DFT results

According to r2SCAN shifted to the HSE06 gap + SOC, Pb4Zn2Si3O11(SO4) in P2_1, monoclinic has a direct absorption onset at α = 1 μm⁻¹ of 4.63 eV, a calculated absorption onset energy minus bandgap of 0.22 eV, a direct absorption onset at α = 10 μm⁻¹ of 5.03 eV, a direct-transition absorption coefficient α(589 nm) of 0.00 per μm and an ideal solar conversion efficiency of a 0.5 micron thick PV cell without phonon-assisted absorption of 0.0 %.
According to r2SCAN, BaCuF6 in R-3m has an average Bader volume per Ba atom of 22.4 Å³, an average Bader volume per Cu atom of 6.3 Å³ and an average Bader volume per F atom of 13.4 Å³.